Computed values

- Hf6ZnBi2 in #189: DFT (r2SCAN) energy of formation -0.2 eV per atom
- Sr2IrZn6 in #164: DFT (r2SCAN) computed band gap with spin-orbit coupling 0.00 eV
- K3Er3ZrS8 in R-3m: r2SCAN+rVV10 mean Bader charge (K) 0.82 e, mean Bader charge (Er) 1.97 e, mean Bader charge (Zr) 2.24 e, mean Bader charge (S) -1.32 e
- TaPt8 in #139: DFT (r2SCAN) mean Bader charge (Ta) 1.93 e, mean Bader charge (Pt) -0.24 e